Crystal, Symmetry, Functional, Result
Ta10BiSb, "C2/m, No. 12", r2SCAN, unit-cell volume (24 atoms) 447.8 Å³
Li2TiO3, P4/nmm, r2SCAN, cell volume (Z = 2) 137.5 Å³
Ti6InGaN2, "P4/mmm, No. 123", r2SCAN, cell volume 142.1 Å³; number of formula units Z 1
CaCoF5, "Cm, No. 8", r2SCAN+U, volume of the conventional unit cell 186.3 Å³; number of formula units Z 2